Compound	Space group	Functional	Magnetic moment [μ_B/atom]
WNiB2	Pnma, #62	DFT (r2SCAN)	0.00